Simulation summary

Ba₅Ru₂O₉(O₂) (C2/c, no. 15), (110) slab, terminated by Ba (out of Ba₃Ru₂) over O, a half layer of O, 2 O, Ba₂Ru₂ (out of Ba₃Ru₂) and 2 O
functional: r²SCAN
offset of occupied surface levels above the VB edge: 0.22 eV
surface LUMO depth below the bulk conduction band minimum: 0.17 eV
mean in-plane tensile surface stress: 0.4 N/m

Mo2CoB2 (Immm)
functional: r²SCAN
electronic DOS at the Fermi energy: 0.52 per eV per atom

orthorhombic potassium peroxide (110)/perovskite yttrium scandate (001) interface
functional: r2SCAN+rVV10 with HSE06 band edges
valence band offset of KO with respect to YScO₃: 0.222 eV
conduction band offset of KO with respect to YScO₃: -1.84 eV

KNaIrF₆ (P312, no. 149)
functional: HSE
calculated smallest valence-to-conduction band separation at the same k-point: 2.19 eV

HfRu₄Al₃ (Pmmm, no. 47)
functional: r²SCAN
R(450 nm): 41 %
R(550 nm): 36 %
R(633 nm): 33 %
R(650 nm): 33 %

FeCoSi (Pnma)
functional: PBEsol+DMFT
largest local d moment surviving at long times in the paramagnet: 0.779 μB
highest instantaneous on-site magnetic moment of the d electrons: 1.852 μB
effective mass enhancement: 1.794

Pb₂HgO₂Cl₂ (C2/m, no. 12), hole carriers
functional: r2SCAN with spin–orbit coupling
Seebeck coefficient at 300 K and a carrier concentration of 1e+18 cm⁻³: 494 μV/K
Seebeck coefficient at 300 K and a carrier concentration of 1e+19 cm⁻³: 300 μV/K
Seebeck coefficient at 300 K and a carrier concentration of 1e+20 cm⁻³: 132 μV/K
Seebeck coefficient at 300 K and a carrier concentration of 1e+21 cm⁻³: 47 μV/K

La₂CoZnC (P4/mmm, no. 123)
functional: r²SCAN
unscreened plasma frequency: 2.65 eV
Fermi-surface rms average of vF: 3.03 ×10⁵ m/s
ρλ: 23.5 ×10⁻¹⁶ Ω m²
minimum unscreened plasma frequency: 2.62 eV
ħω_p (max): 2.70 eV
ρ0λ along the best axis: 20.6 ×10⁻¹⁶ Ω m²

C₁₆H₁₈Cl₂N₂OZn (P1̄, no. 2)
functional: r2SCAN+rVV10 shifted to the HSE06 gap
n∞: 1.78
electronic contribution to the dielectric constant: 3.17
n at 589 nm: 1.88
long-wavelength refractive-index anisotropy: 0.311
birefringence at a wavelength of 589 nm: 0.470
optical absorption edge at 1 μm⁻¹ (direct transitions only): 2.68 eV

Hf₃Pd₂Al₇ (R3̄m, no. 166)
functional: r²SCAN
Vzz(Pd): 1.92 ×10²¹ V/m²
Pd quadrupolar asymmetry parameter ηQ: 0.00
magnitude of CQ(Pd): 30.6 MHz
highest-frequency Pd NQR line: 9.18 MHz

P63/mmc MnTe(0001) on I4/mmm Ba2ZrS4(110)
functional: r2SCAN+rVV10
interface separation energy: 0.97 J m-2
shortest interatomic distance across the interface: 2.49 Å
interfacial dipole: 0.92 eV

Mg2Cd3Se5 (Cm), Bi substituting for Se (site 1 of 5), 1 in 15
functional: r²SCAN
a-axis length: 14.39 Å
unit-cell edge length b: 4.249 Å
lattice constant c: 10.64 Å
average nearest-neighbor distance at the 4-coordinate dopant site: 2.850 Å
per-atom volume change ΔV/V0: 1.985 %

Cs₂LiInCl₆ (Fm3̄m, no. 225)
functional: evGW+BSE
binding energy Eb of the lowest-energy direct exciton: 1.049 eV
n_BSE(589 nm): 1.721

CuAuS₄ (P2/c, no. 13), at 300 kelvin
functional: r²SCAN
cubic anharmonicity of the forces at classical thermal amplitudes as a percentage of the harmonic term: 18
percentage contribution of four-phonon processes to the scattering of heat-carrying phonons: 7
coherence contribution to lattice thermal conductivity in percent: 2

ordered Ba₀.₆Sr₀.₄TiO₃ (C2/m, no. 12)
functional: r2SCAN+D3
a-axis length: 16.739 Å
unit-cell edge length b: 5.585 Å
lattice constant c: 6.840 Å
interaxial angle β: 105.80 degrees

NaAlSbAs3 (Pnma)
functional: HSE
calculated smallest valence-to-conduction band separation at the same k-point: 0.57 eV